Simulation summary

Rb<sub>2</sub>Na<sub>5</sub>O<sub>2</sub>Cl<sub>3</sub> [#139] / r²SCAN / unit cell volume 530.6 Å³ / number of formula units Z 2
ThHfN2 [R-3m] / r²SCAN / unit-cell volume (hexagonal axes) 168.7 Å³ / number of formula units Z 3
3R-calcium digermanide / PBEsol / unit-cell volume (hexagonal axes, 9 atoms) 211.8 Å³
Ti<sub>7</sub>MnGe<sub>4</sub> [#12] / PET-OMat-S (machine-learned potential) / unit-cell volume 376.0 Å³ / number of atoms in the cell 24
C12H8Cl2CuN4 [P21/c] / r2SCAN+rVV10 / cell volume V (54 atoms) 616.7 Å³
TiGeN<sub>2</sub>O [#9] / r²SCAN / unit cell volume (Z = 4) 307.4 Å³
MgFeInO<sub>4</sub> [#10] / r2SCAN+U / volume of the conventional unit cell 165.2 Å³ / number of formula units Z 2
K<sub>5</sub>NiOTe<sub>2</sub> [#4] / r²SCAN / unit cell volume 613.8 Å³ / number of formula units Z 2
Rh<sub>2</sub>Al<sub>9</sub> [#14] / r²SCAN / unit-cell volume 350.9 Å³ / number of atoms in the cell 22
GeSi<sub>7</sub>C<sub>8</sub> [#160] / PET-OMat-S+D3(BJ) (machine-learned potential) / conventional cell volume (hexagonal axes, 48 atoms) 502.2 Å³ / volume per atom 10.46 Å³
IrSiGe [#31] / r²SCAN / cell volume 98.16 Å³ / number of formula units Z 2 / volume per atom 16.36 Å³
Sr4MnRe3Si4 [I-42m] / r²SCAN (remark: not the ground state) / unit-cell volume 594.7 Å³ / number of formula units Z 2 / volume per atom 24.78 Å³
RbCdSbBr6 [P312] / r²SCAN / unit cell volume (Z = 1) 344.7 Å³
Sr<sub>3</sub>Ca<sub>2</sub>Ti<sub>2</sub>O<sub>7</sub>(O<sub>2</sub>)<sub>2</sub> [#12] / r²SCAN / volume of the conventional unit cell 476.3 Å³ / number of atoms in the cell 36
Li<sub>7</sub>SbO<sub>6</sub> [#146] / PET-OMat-S+D3(BJ) (machine-learned potential) / cell volume (hexagonal axes) 381.4 Å³ / number of atoms in the cell 42
CoHf<sub>2</sub>Se<sub>6</sub> [#12] / r2SCAN+rVV10 / unit cell volume 2791 Å³ / number of atoms in the cell 126
NaH<sub>3</sub>N<sub>3</sub>C<sub>3</sub>O<sub>3</sub>Cl [#160] / PBEsol / cell volume (hexagonal axes, Z = 3) 579.2 Å³
AcO [R3m] / r2SCAN+rVV10 / conventional cell volume (hexagonal axes, 72 atoms) 1655 Å³
YAgGe [#186] / PBEsol / unit cell volume 122.2 Å³ / number of formula units Z 2
Ru5Ge2Si3 [P4/mmm] / rev-vdW-DF2 / conventional cell volume (10 atoms) 131.4 Å³
Cs<sub>2</sub>K<sub>2</sub>BeAs<sub>2</sub> [#166] / HISS / unit cell volume (hexagonal axes, 21 atoms) 824.1 Å³
BaMgTl [#129] / r²SCAN / unit cell volume 205.3 Å³ / number of formula units Z 2
LiAg<sub>2</sub>VO<sub>4</sub> [#13] / r²SCAN / volume of the conventional unit cell 216.8 Å³ / number of formula units Z 2
Mn<sub>4</sub>RhAu<sub>3</sub> [#139] / r²SCAN (remark: not the ground state; doubtful: it relaxed to a cell whose proportions differ from the given one's by over 8%) / cell volume (16 atoms) 255.0 Å³ / volume per atom 15.94 Å³
KLaZr<sub>2</sub>O<sub>6</sub> [#38] / rVV10+U / volume of the unit cell (20 atoms) 290.9 Å³ / volume per atom 14.55 Å³
Ta3Nb4Pd [Pmmm] / r²SCAN / cell volume 140.9 Å³ / number of atoms in the cell 8 / volume per atom 17.61 Å³
Fe<sub>3</sub>N<sub>3</sub>H<sub>2</sub> [#1] / r²SCAN / cell volume V (8 atoms) 81.20 Å³
ScGaTe<sub>3</sub> [#36] / PET-OMat-S+D3(BJ) (machine-learned potential) / unit cell volume (20 atoms) 599.8 Å³ / volume per atom 29.99 Å³
Y<sub>2</sub>ZnSe<sub>4</sub> [#227] / PET-OMAD-S (machine-learned potential) / unit-cell volume (56 atoms) 1462 Å³
Mg<sub>2</sub>MnPd<sub>3</sub>Te<sub>3</sub> [#44] / r²SCAN / unit cell volume (18 atoms) 383.0 Å³
Hf2N2AtBr [C2/c] / vdW-DF2 / volume of the conventional unit cell 614.0 Å³ / number of formula units Z 4
TiZnGa<sub>2</sub> [#123] / r²SCAN / cell volume 59.38 Å³ / number of atoms in the cell 4